Calculated properties

r2SCAN+U run on GeO2 [C2/m] finished: cell volume (Z = 6) = 175.9 Å³
rigid-ion Morse (force field) run on barium oxide BaO [P63/m, #176] finished: cell volume (12 atoms) = 421.7 Å³
HSEsol run on rock-salt SnTe [Fm-3m, #225] finished: cell volume (Z = 4) = 248.2 Å³
PET-OMat-S (machine-learned potential) run on ordered Ba2ZnAs0.5P0.5Bi [Cm, #8] finished: cell volume = 694.0 Å³, number of atoms in the cell = 20